| Formula | Symmetry | Functional | Remark | Result |
|---|---|---|---|---|
| tetragonal Cs2GeF2Cl4 | I4/mmm | GGA-PBEsol | - | volume of the conventional unit cell (Z = 2) 497.7 Å³; volume per atom 27.65 Å³ |
| monoclinic Y2GaSi | P2_1/m | r²SCAN | - | unit-cell volume (Z = 2) 182.3 Å³ |
| molybdenite (moly disulfide) | P6_3/mmc | r2SCAN+D4 | - | conventional cell volume (6 atoms) 109.0 Å³; volume per atom 18.16 Å³ |
| hexagonal Zr3Nb2Ga3C | P6_3/mcm | r²SCAN | - | unit cell volume (Z = 2) 305.3 Å³ |
| tetragonal Ba2Sc2Sb2As | I4/mmm | r2SCAN+rVV10 | - | cell volume 448.3 Å³; number of formula units Z 2 |
| diamond cubic elemental tin | - | SCAN | - | volume of the unit cell (8 atoms) 282.0 Å³ |
| anatase-type zirconium(IV) oxide | I4_1/amd | DFT-LDA | - | volume of the unit cell 164.6 Å³; number of atoms in the cell 12; volume per atom 13.72 Å³ |
| monoclinic Ga3AlAsP3 | Pm | MACE-MPA-0 (machine-learned potential) | - | volume of the unit cell (8 atoms) 171.9 Å³; volume per atom 21.48 Å³ |
| trigonal potassium bismuth disulfide | P-3m1 | r²SCAN | - | unit-cell volume 110.3 Å³; number of formula units Z 1; volume per atom 27.57 Å³ |
| tetragonal LaEuCuO4 | I4mm | r2SCAN+U | - | unit cell volume 191.0 Å³; number of atoms in the cell 14 |
| ScInS3 | Cmc21 | SCAN+rVV10 | - | cell volume V (20 atoms) 466.2 Å³ |
| Sc2AlGaO6 | R3 | GGA-PBEsol | - | unit-cell volume (hexagonal axes) 310.7 Å³; number of atoms in the cell 30 |
| hexagonal ZrNH | P-62m | r²SCAN | - | cell volume V 81.72 Å³; number of formula units Z 3; volume per atom 9.080 Å³ |
| tetragonal Zr4PtAu | P4/mmm | PET-OMat-S (machine-learned potential) | - | unit cell volume (6 atoms) 124.3 Å³; volume per atom 20.72 Å³ |
| tetragonal Ba2ZnCu | P4/mmm | r2SCAN+D3(BJ) | - | volume of the unit cell (4 atoms) 126.5 Å³; volume per atom 31.63 Å³ |
| rhombohedral Ag2RuBr6 | R-3 | DFT-LDA | doubtful | unit cell volume (hexagonal axes, 27 atoms) 639.7 Å³; volume per atom 23.69 Å³ |
| orthorhombic elemental phosphorus | Amm2 | DFT-LDA | - | conventional cell volume 226.9 Å³; number of atoms in the cell 12 |
| V2Ni | P42/mnm | r²SCAN | - | cell volume 365.4 Å³; number of formula units Z 10 |
| Zr2FeZn | P4/mmm | r²SCAN | - | volume of the unit cell 70.40 Å³; number of atoms in the cell 4; volume per atom 17.60 Å³ |
| H4Si3O4 | P21 | r2SCAN+rVV10 | - | volume of the conventional unit cell (22 atoms) 263.8 Å³ |
| trigonal BaCoAsO6 | P312 | r²SCAN | - | cell volume V 120.4 Å³; number of formula units Z 1 |
| hexagonal Zr6FeTe2 | P-62m | SevenNet-l3i5 (machine-learned potential) | - | unit cell volume (9 atoms) 192.7 Å³; volume per atom 21.41 Å³ |
| orthorhombic ZrSnTe10 | Amm2 | r2SCAN+rVV10 | - | unit cell volume (24 atoms) 836.6 Å³ |
| rhombohedral Fe2HfN3 | R3m | r²SCAN | - | volume of the conventional unit cell (hexagonal axes) 209.0 Å³; number of atoms in the cell 18 |
| Pt8Pd | I4/mmm | EAM (force field) | - | volume of the conventional unit cell 269.9 Å³; number of atoms in the cell 18; volume per atom 14.99 Å³ |
| monoclinic La3Al4Sn2 | C2/m | GGA-PBEsol | - | volume of the unit cell 456.7 Å³; number of atoms in the cell 18 |
| monoclinic La2MnO6 | C2/c | r2SCAN+U | - | unit-cell volume (Z = 4) 511.6 Å³; volume per atom 14.21 Å³ |
| tetragonal CsCdSb | I4_1md | HSEsol | - | unit cell volume (Z = 4) 442.9 Å³ |
| tetragonal YGa2AlAs4 | I-42m | HSE | - | cell volume V (Z = 2) 409.9 Å³; volume per atom 25.62 Å³ |
| Al4PAsSb2 | Cm | r²SCAN | - | unit cell volume (16 atoms) 406.5 Å³; volume per atom 25.41 Å³ |
| tetragonal InBN2 | P-4m2 | r²SCAN | - | volume of the unit cell (Z = 1) 40.11 Å³; volume per atom 10.03 Å³ |
| cubic HfIrSn | F-43m | r²SCAN | - | unit cell volume (12 atoms) 253.9 Å³ |